Calculated properties

PET-OMat-S+D3(BJ) (machine-learned potential) run on Bi4AsSe4Br (C2/m) finished: unit cell volume (20 atoms) = 573.9 Å³
r²SCAN+D3(BJ)-ATM run on wurtzite InAs finished: unit cell volume (Z = 2) = 112.6 Å³, volume per atom = 28.16 Å³
r2SCAN run on Ba2Zn4Al2SiGe (Amm2) finished: volume of the conventional unit cell (20 atoms) = 434.5 Å³, volume per atom = 21.73 Å³
r2SCAN run on 9R-BaMnO3 finished: volume of the unit cell (hexagonal axes) = 579.6 Å³, number of formula units Z = 9